Calculated properties

At the vdW-DF-cx level, α-ZrNCl [Pmmn] shows a conventional cell volume of 120.6 Å³ and a number of atoms in the cell of 6.
At the DFT (r2SCAN) level, Ni₆Ir [P-1] shows a conventional cell volume of 234.8 Å³ and a number of formula units Z of 3.